First-principles data

## Li2LaPd2 (space group I4/mmm)
PBEsol results
thermal pressure coefficient at 300 K (PBEsol): 2.65 MPa/K

## LiLaB2O5 (space group C2221)
PBEsol results
thermal pressure coefficient at 300 K (PBEsol): 3.00 MPa/K

## MgHfN2 (space group I41/amd)
PBEsol results
thermal pressure coefficient at 300 K (PBEsol): 5.19 MPa/K

## beta-TaON (space group P21/c)
PBEsol results
thermal pressure coefficient at 300 K (PBEsol): 3.62 MPa/K

## ZrTa (space group P4/nmm)
PBEsol results
thermal pressure coefficient at 300 K (PBEsol): 2.26 MPa/K

## ThSi2 (space group P6/mmm)
PBEsol results
thermal pressure coefficient at 300 K (PBEsol): 3.66 MPa/K
magnitude of the PBEsol mean coefficient of linear thermal expansion α_L at 300 K: 10.6 ×10⁻⁶ K⁻¹

## SmRhP (space group I41md)
PBEsol results
thermal pressure coefficient at 300 K (PBEsol): 3.25 MPa/K

## ErInTe2 (space group R-3m)
PBEsol results
thermal pressure coefficient at 300 K (PBEsol): 1.98 MPa/K
adiabatic dT/dP at T = 300 K (DFT-PBEsol): 13.6 K/GPa

## SrPbZr2S6 (space group Pmc21)
PBEsol results
thermal pressure coefficient at 300 K (PBEsol): 2.89 MPa/K

## Zr2TaCN2 (space group R3m)
PBEsol results
thermal pressure coefficient at 300 K (PBEsol): 4.40 MPa/K
magnitude of the PBEsol mean coefficient of linear thermal expansion α_L at 300 K: 5.4 ×10⁻⁶ K⁻¹

## LaIrSi3 (space group I4mm)
PBEsol results
thermal pressure coefficient at 300 K (PBEsol): 3.19 MPa/K

## PrIr2B2 (space group Fddd)
PBEsol results
thermal pressure coefficient at 300 K (PBEsol): 3.43 MPa/K
magnitude of the PBEsol mean coefficient of linear thermal expansion α_L at 300 K: 5.7 ×10⁻⁶ K⁻¹

## Pd3Tl2S2 (space group R-3m)
PBEsol results
thermal pressure coefficient at 300 K (PBEsol): 3.81 MPa/K

## wurtzite BeO
PBEsol results
thermal pressure coefficient at 300 K (PBEsol): 3.04 MPa/K
magnitude of the PBEsol mean coefficient of linear thermal expansion α_L at 300 K: 4.9 ×10⁻⁶ K⁻¹

## ScCuAl (space group P-62m)
PBEsol results
thermal pressure coefficient at 300 K (PBEsol): 3.46 MPa/K

## Na2ZrGe2O7 (space group P-1)
PBEsol results
thermal pressure coefficient at 300 K (PBEsol): 2.13 MPa/K